Simulation summary

## orthorhombic ordered GeSe0.5S0.5 (Pmc21, no. 26)
r2SCAN+rVV10 results
bulk modulus: 30 GPa

## rhombohedral As1 In1 Se1 Zn1 (R3m, no. 160), As antisite on the Se site
a hydrogen-like model (on r2SCAN+rVV10's band mass) results
remark: a hydrogen-like estimate
defect's acceptor level, above the valence-band top: 0.04 eV
defect's deepest level, from the nearer band edge: 0.04 eV